Calculations on Sc2CO [I41/amd] with RPBE yield an energy of nitrogen adsorption with the revised Perdew–Burke–Ernzerhof (RPBE) functional of -0.44 eV.